First-principles data

Sr3ZnGa3Si2 (P-62m) / MACE-MPA-0 (machine-learned potential) / unit-cell volume (Z = 1): 208.6 Å³